Computed values

Within r2SCAN, the rubidium iron aluminum fluoride RbFeAl2F9 in Cmmm is found to have a theoretical density of 3.64 g/cc, a signed distance to the hull of all other phases (positive above) of 0 meV per atom and a cohesive energy Ec of 5.00 eV per atom.
Within vdW-DF3-opt2, the rubidium tin bromide Rb2SnBr6 in C2/m is found to have a theoretical density of 4.29 g/cc.
the gadolinium iron silicide GdFe2Si2 in I4/mmm was studied in r2SCAN, where its theoretical density equals 6.84 g/cc, its signed distance to the hull of all other phases (positive above) equals -55 meV per atom, its cohesive energy Ec equals 5.08 eV per atom and its Fermi-level density of states equals 0.27 per eV per atom.
the hafnium beryllium phosphide Hf2BeP2 in P6_3/mmc was studied in r2SCAN, where its theoretical density equals 9.43 g/cc, its signed distance to the hull of all other phases (positive above) equals 176 meV per atom, its cohesive energy Ec equals 5.64 eV per atom and its Fermi-level density of states equals 0.24 per eV per atom.